DFT results

At the r²SCAN level, Ag5In [#38] shows an E_hull of 20 meV per atom, an atomization energy per atom of 2.81 eV atom⁻¹, a DOS(EF) of 0.24 per eV per atom, a Sommerfeld constant without mass enhancement of 3.36 mJ/(mol K²) and a mass density of 10.02 g/cc.
At the r²SCAN level, CuSn [Pnma] shows an E_hull of 113 meV per atom, an atomization energy per atom of 3.46 eV atom⁻¹, a DOS(EF) of 0.30 per eV per atom, a Sommerfeld constant without mass enhancement of 1.42 mJ/(mol K²), a mass density of 8.13 g/cc and a ΔHf (incl. SOC) of 0.116 eV atom⁻¹.
According to r2SCAN+rVV10, SnSe3 [#11] has an E_hull of 153 meV per atom, an atomization energy per atom of 3.07 eV atom⁻¹, a DOS(EF) of 0.14 per eV per atom, a Sommerfeld constant without mass enhancement of 1.32 mJ/(mol K²), a mass density of 5.42 g/cc and a ΔHf (incl. SOC) of -0.176 eV atom⁻¹.
At the r²SCAN level, Mg2Cu2Al [#71] shows an E_hull of 64 meV per atom, an atomization energy per atom of 3.11 eV atom⁻¹, a DOS(EF) of 0.29 per eV per atom, a Sommerfeld constant without mass enhancement of 3.45 mJ/(mol K²) and a mass density of 4.16 g/cc.
According to r2SCAN+U, Mn8O13F3 [#1] has an E_hull of 60 meV per atom, a DOS(EF) of 0.05 per eV per atom, a Sommerfeld constant without mass enhancement of 2.9 mJ/(mol K²) and a mass density of 4.98 g/cc.
According to r²SCAN, Nb6C5 [#151] has an E_hull of 0.0 meV per atom, an atomization energy per atom of 7.67 eV atom⁻¹, a DOS(EF) of 0.32 per eV per atom, a Sommerfeld constant without mass enhancement of 8.2 mJ/(mol K²) and a mass density of 7.62 g/cc.
At the r²SCAN level, TiNi4Al5 [#123] shows an E_hull of 11 meV per atom, an atomization energy per atom of 4.76 eV atom⁻¹, a DOS(EF) of 0.48 per eV per atom, a Sommerfeld constant without mass enhancement of 11.3 mJ/(mol K²) and a mass density of 5.51 g/cc.
According to r²SCAN, Ti4AlSb [#12] has an E_hull of 95 meV per atom, an atomization energy per atom of 4.53 eV atom⁻¹, a DOS(EF) of 0.68 per eV per atom, a Sommerfeld constant without mass enhancement of 9.66 mJ/(mol K²), a mass density of 5.43 g/cc and a ΔHf (incl. SOC) of -0.381 eV atom⁻¹.